Computed values

Formula  Space group  Functional  Imaginary part of the interband dielectric function at 0.5 eV  Imaginary part of the interband dielectric function at 0.75 eV  Imaginary part of the interband dielectric function at 1 eV  Imaginary part of the interband dielectric function at 1.25 eV  Imaginary part of the interband dielectric function at 1.5 eV  Imaginary part of the interband dielectric function at 2 eV
Au3Sb2  Ibam  r2SCAN  91  57  48  31  26  21